Simulation summary

formula	symmetry	functional	result
B1 C2 Nb1	P6₃mc	PBEsol	unit cell volume (Z = 2) 80.35 Å³; volume per atom 10.04 Å³
Ga3 Nd1 Zn1	I4mm	r²SCAN	unit cell volume 191.6 Å³; number of formula units Z 2
bastnäsite-type Y(CO₃)F	-	r²SCAN	unit cell volume 376.6 Å³; number of atoms in the cell 36
Cu2PtS4	Imma	r²SCAN	volume of the conventional unit cell (Z = 4) 480.5 Å³
O6 Sc1 Y3	R-3	r²SCAN	cell volume V (hexagonal axes) 846.0 Å³; number of formula units Z 6
Al2 Ga1 N3	Imm2	HSEsol	volume of the unit cell (Z = 2) 126.6 Å³
Br1 Ca3 Cl2 P1	P4/mmm	LC-ωPBE	volume of the unit cell (Z = 1) 189.8 Å³
Bi5 Ga3 In2	I-4m2	r²SCAN	unit cell volume 692.3 Å³; number of formula units Z 2
ordered CuGaSe₁.₅S₀.₅	I4/mmm	r²SCAN	cell volume V (16 atoms) 282.7 Å³
Pb2Tb2O7	Fd-3m	r²SCAN	volume of the unit cell (88 atoms) 1219 Å³
In1 Po2 Y1	R-3m	r2SCAN+rVV10	unit cell volume (hexagonal axes) 424.3 Å³; number of atoms in the cell 12
C₁₆H₁₇NO	Pc	r2SCAN+rVV10	conventional cell volume (70 atoms) 606.9 Å³
Ag1 S2 Y1	C2	r2SCAN+D3(BJ)-ATM	unit cell volume (Z = 2) 175.4 Å³; volume per atom 21.92 Å³
Mo1 O9 W2	Cmmm	PBEsol	unit cell volume 360.5 Å³; number of formula units Z 2
B1 Li1 Th1	P-62m	PBE	unit cell volume 155.8 Å³; number of atoms in the cell 9; volume per atom 17.31 Å³
Ge3Sn	P-4m2	PET-OMAD-S (machine-learned potential)	unit cell volume 102.5 Å³; number of formula units Z 1; volume per atom 25.63 Å³